Simulation summary

rVV10 run on ordered SnS0.5Se1.5 (Pm, #6) finished: unit cell volume (6 atoms) = 157.0 Å³, volume per atom = 26.17 Å³
r2SCAN run on BaSiN2 (Cmce, #64) finished: volume of the conventional unit cell = 487.7 Å³, number of atoms in the cell = 32
r2SCAN run on GdYO3 (gadolinium yttrium oxide) (Pnma, #62) finished: unit cell volume = 291.8 Å³, number of atoms in the cell = 20
PBE+U run on Cs4Fe3NiF12 (Im-3m) finished: volume of the unit cell (Z = 2) = 641.6 Å³